Calculated properties

Formula, Symmetry, Method, Remark, Result
21R-SiC, -, PET-MAD-S 1.6 (machine-learned potential), -, "cell volume (hexagonal axes, 42 atoms) 434.7 Å³; volume per atom 10.35 Å³"
Cd2Mg3ZnSe6, P1, r²SCAN0, -, cell volume 314.7 Å³; number of formula units Z 1
BaPbCdO2Br2, Cm, r²SCAN+rVV10, -, cell volume 336.9 Å³; number of atoms in the cell 14; volume per atom 24.06 Å³
alpha-V2O5, Pmmn, DFT-PBEsol, -, cell volume 176.6 Å³; number of atoms in the cell 14
Hf4ZrC5, I4/mmm, PET-OMat-S (machine-learned potential), -, cell volume 252.7 Å³; number of formula units Z 2
Na2LaTlI6, R3, PET-OMAD-S (machine-learned potential), -, cell volume (hexagonal axes) 1240 Å³; number of atoms in the cell 30
BaCuBSe3, P21/c, DFT-r2SCAN, -, cell volume 616.3 Å³; number of formula units Z 4; volume per atom 25.68 Å³
Ca3LaGe2, Pmc21, DFT-r2SCAN, -, cell volume 343.6 Å³; number of atoms in the cell 12
GeSi7, I-43m, DFT-r2SCAN, -, cell volume (64 atoms) 1308 Å³
Hf5Ta2C6O2, P-3m1, DFT-PBEsol, -, cell volume (Z = 1) 187.5 Å³
Ti2CdPb, Pmmm, DFT-PBE, -, cell volume (Z = 1) 79.52 Å³
VO2, I4/m, SevenNet-0 (machine-learned potential), doubtful: it relaxed to a cell whose proportions differ from the given one's by over 8%, cell volume (Z = 8) 302.8 Å³
TiSiO4, I41md, MACE-MPA-0 (machine-learned potential), -, cell volume (Z = 4) 223.5 Å³
Ba4Fe3ZrO12, Im-3, DFT-r2SCAN, -, cell volume 521.6 Å³; number of atoms in the cell 40; volume per atom 13.04 Å³
BaS2, C2/c, DFT (LDA), -, cell volume 330.0 Å³; number of atoms in the cell 12
BaCO3, Imm2, DFT-PBEsol, -, cell volume (Z = 2) 158.6 Å³
AgAl3, Pmmm, DFT-PBEsol, -, cell volume (4 atoms) 65.33 Å³
arsenopyrite-type RuSbTe, P21/c, PET-OMat-S+D3(BJ) (machine-learned potential), -, cell volume (Z = 4) 262.8 Å³; volume per atom 21.90 Å³
GaMoO3, P21/m, r²SCAN+U+rVV10, -, cell volume 125.1 Å³; number of formula units Z 2
RuAl, Cmme, BEEF-vdW, -, cell volume 225.8 Å³; number of formula units Z 8
Co5Ti6, Immm, DFT-PBEsol, -, cell volume 293.7 Å³; number of formula units Z 2; volume per atom 13.35 Å³
RuNi2Pt2Pd, I-4m2, DFT-r2SCAN, doubtful, cell volume (24 atoms) 323.3 Å³; volume per atom 13.47 Å³
Na2AlH5, P4/mmm, DFT-PBEsol, -, cell volume (Z = 1) 96.37 Å³; volume per atom 12.05 Å³
Sr2Ta2O7, C2/m, SCAN+rVV10, -, cell volume 388.3 Å³; number of formula units Z 2
Hf5Co3, P4/mmm, DFT-PBEsol, -, cell volume (8 atoms) 132.4 Å³
NbMn2, P63/mmc, rVV10, -, cell volume 161.0 Å³; number of atoms in the cell 12
Ti3TaMoAl, I4/mmm, PET-MAD-S 1.6 (machine-learned potential), -, cell volume (Z = 4) 397.2 Å³; volume per atom 16.55 Å³
Hf2TaMoC4, I4/mmm, DFT-PBEsol, -, cell volume (16 atoms) 180.7 Å³
CuPt-ordered Ga2PAs, R3m, PET-OMAD-S (machine-learned potential), -, "cell volume (hexagonal axes, 12 atoms) 258.8 Å³"
Fe2CrO5, C2/c, r²SCAN+U, -, cell volume 324.5 Å³; number of formula units Z 4; volume per atom 10.14 Å³
CoWBO6, P212121, r²SCAN+U, -, cell volume (Z = 4) 406.4 Å³
WTiC2, Amm2, PET-OMat-S (machine-learned potential), -, cell volume 168.9 Å³; number of formula units Z 4